Computed values

Tm-Rh-In compound TmRhIn (#189); r²SCAN; thulium 5d density of states at the Fermi energy per eV per thulium atom: 0.57; rhodium 4d density of states at the Fermi energy per eV per rhodium atom: 0.41; indium 5s density of states at the Fermi energy per eV per indium atom: 0.039; indium 5p density of states at the Fermi energy per eV per indium atom: 0.53
K3Pr(PO4)2 (#11); r²SCAN; closest P–O contact distance: 1.52 angstrom; closest Pr–O contact distance: 2.37 angstrom; closest K–O contact distance: 2.68 angstrom
platinum fluoride PtF4 (#43), F_{i} center; r2SCAN with HSE06 band edges; zero-phonon transition energy for hole capture by the q = -1 defect: 2.02 eV; relaxation energy E_rel (hole capture, initial charge -1): 0.32 eV; peak emission energy Eem for hole capture at charge -1 (if radiative): 1.69 eV
Sr3Au4Zn2In2 (P-3m1); r²SCAN; ρλ figure of merit along the worst transport axis: 33.9 ×10⁻¹⁶ Ω m²
Y3Ir8In (R3m); r²SCAN; formation energy per atom: -0.7 eV atom⁻¹
manganese fluoride MnF3 (#136); r2SCAN+U; electron DOS mass mde: 27 m_e; effective DOS Nc (T = 300 K): 3.5e+21 cm^-3; spacing of the two lowest conduction bands in the spin channel of the CBM: 0.00 eV; hole effective mass: 2.0 m_e; hole DOS effective mass: 3.3 m_e; Nv at 300 K: 1.5e+20 cm^-3
rubidium cerium bromide RbCe2Br6 (#15); r2SCAN+U; fully spin-polarised energy range at the top of the valence band: 4.39 eV; opposite-spin CBM relative to the overall CBM: 0.71 eV
Cs12Pb11CuBr24Cl12 (#2); HSEsol; formation energy per atom: -1.4 eV atom⁻¹
Ta-V-Al compound TaV2Al (#123); r²SCAN; wavelength of the reflectance dip: 450 nm; reflectance at the dip: 48 %
strontium palladium boride SrPd4B (#191); r²SCAN; closest Pd–B contact distance: 2.17 angstrom; nearest-neighbour spacing d(Pd–Pd): 2.77 angstrom; closest Sr–Pd contact distance: 3.13 angstrom
Ca-Pt-Zn compound CaPtZn11 (#12); r²SCAN; real part of the dielectric function at 633 nm: -15; absorptive part ε2 of the complex permittivity for 633 nm light: 19
SiSeS (#12), mobile electrons; HSE06 with spin–orbit coupling; maximum PF/τ at 300 K: 6.9 ×10¹⁰ W/(m K² s); maximum PF/τ at 600 K: 18 ×10¹⁰ W/(m K² s); maximum PF/τ at 900 K: 33 ×10¹⁰ W/(m K² s)